DFT results

| formula | symmetry | system | theory | density of states within about 0.4 eV of the Fermi energy [states/eV per atom] |
|---|---|---|---|---|
| monoclinic Pt5NiGe3 | No. 8 | neutral Ge-on-Pt antisite defect (Ge_Pt) (site 3 of 3), 27-atom host supercell | DFT (r2SCAN) | 0.274 |
| rhombohedral La3Pd4 | No. 148 | neutral O interstitial defect (O_i), 28-atom host supercell | hybrid DFT (HSE06) | 0.438 |